First-principles data

Task: estimate the r2SCAN result for Sr2NiSi3 (No. 189).
Answer: density of states within about 0.4 eV of the Fermi level 0.311 states/eV per atom